| Crystal | Space group | Theory | Result |
|---|---|---|---|
| BeAs₂ | C222₁, No. 20 | r²SCAN | volume of the conventional unit cell (Z = 4) 246.1 Å³; volume per atom 20.51 Å³ |
| CoTi2Se4 | C2/m | r²SCAN | volume of the conventional unit cell (Z = 2) 265.6 Å³; volume per atom 18.97 Å³ |
| BaAl₂Te₄ | I422, No. 97 | PBEsol | volume of the conventional unit cell (Z = 2) 475.7 Å³; volume per atom 33.98 Å³ |
| HgZnTe2 | R3m | LDA | volume of the conventional unit cell (hexagonal axes) 366.4 Å³; number of formula units Z 3; volume per atom 30.53 Å³ |
| Lu2Mg | P63/mmc | r²SCAN+SOC | volume of the conventional unit cell (Z = 2) 161.8 Å³; volume per atom 26.96 Å³ |
| Ca4Ag | I4/m | PET-OMAD-S (machine-learned potential) | volume of the conventional unit cell 338.5 Å³; number of atoms in the cell 10 |
| MgGeN₂ | R3̄m, No. 166 | PBEsol | volume of the conventional unit cell (hexagonal axes) 164.6 Å³; number of formula units Z 3 |
| ordered Zr₀.₅Ti₀.₅WN | Amm2, No. 38 | r²SCAN | volume of the conventional unit cell 157.9 Å³; number of atoms in the cell 12; volume per atom 13.16 Å³ |
| ordered HgSe₀.₅Te₀.₅ | Pmn2₁, No. 31 | PBEsol | volume of the conventional unit cell 253.1 Å³; number of atoms in the cell 8 |
| Cd2Si2P3As | C2 | vdW-DF3-opt2 | volume of the conventional unit cell (16 atoms) 351.2 Å³ |
| YInTe2 | R-3m | r²SCAN | volume of the conventional unit cell (hexagonal axes) 409.1 Å³; number of atoms in the cell 12 |
| Li₂MnFeO₄ | P2/m, No. 10 | r²SCAN+U | volume of the conventional unit cell (Z = 1) 73.20 Å³; volume per atom 9.150 Å³ |
| CaCo₄O₅ | Pbcn, No. 60 | r²SCANh | volume of the conventional unit cell 502.4 Å³; number of atoms in the cell 40; volume per atom 12.56 Å³ |
| SiSn | P6̄m2, No. 187 | LDA | volume of the conventional unit cell 106.1 Å³; number of formula units Z 2; volume per atom 26.53 Å³ |
| Sc4AlInN6 | Pmmn | PBE | volume of the conventional unit cell 272.5 Å³; number of formula units Z 2 |
| Sr₂RhSe₃F | Pc, No. 7 | r²SCAN | volume of the conventional unit cell (56 atoms) 1320 Å³ |
| La4BiSb | Fmm2 | PBE | volume of the conventional unit cell 808.6 Å³; number of formula units Z 4; volume per atom 33.69 Å³ |
| SrFe₂PAs | I4mm, No. 107 | PET-OMat-S (machine-learned potential) | volume of the conventional unit cell 174.0 Å³; number of formula units Z 2 |
| CsH | R3m | PET-OMat-S (machine-learned potential) | volume of the conventional unit cell (hexagonal axes, 12 atoms) 395.2 Å³ |
| Ag₂MgSiO₄ | I4̄, No. 82 | r²SCAN | volume of the conventional unit cell (Z = 2) 207.2 Å³ |
| ScInCl4Br2 | C2 | PET-OMAD-S+D3(BJ) (machine-learned potential) | volume of the conventional unit cell (16 atoms) 415.2 Å³ |
| NbNi3 | Pmmn | BLYP | volume of the conventional unit cell 103.6 Å³; number of atoms in the cell 8; volume per atom 12.95 Å³ |
| C₁₅H₁₂Ag₂N₄O₆S | P1̄, No. 2 | r²SCAN+rVV10 | volume of the conventional unit cell (80 atoms) 840.8 Å³; volume per atom 10.51 Å³ |
| Ir6BeZnGa4 | P4mm | PBEsol | volume of the conventional unit cell 158.0 Å³; number of atoms in the cell 12 |
| BeHgZn₂S₄ | I4̄2m, No. 121 | PBEsol | volume of the conventional unit cell 303.9 Å³; number of formula units Z 2 |
| Sr2Zn4Ga3Si | P-4m2 | r²SCAN | volume of the conventional unit cell (10 atoms) 198.8 Å³ |
| Y₇BeIr₁₆O₄₈ | P31m, No. 157 | r²SCAN | volume of the conventional unit cell 889.9 Å³; number of atoms in the cell 72 |
| Y₃IrSn₂ | Pnma, No. 62 | r²SCAN | volume of the conventional unit cell (24 atoms) 628.6 Å³; volume per atom 26.19 Å³ |
| YCd4O(BO3)3 | Cm | PBEsol | volume of the conventional unit cell 424.1 Å³; number of formula units Z 2 |
| YAl4N5 | C2/m | r²SCAN | volume of the conventional unit cell 197.2 Å³; number of formula units Z 2 |
| Fe₂CoNi | F222, No. 22 | r²SCAN | volume of the conventional unit cell (16 atoms) 180.6 Å³; volume per atom 11.29 Å³ |
| Zn₃InGaO₆ | R3m, No. 160 | PBE | volume of the conventional unit cell (hexagonal axes, 33 atoms) 406.0 Å³; volume per atom 12.30 Å³ |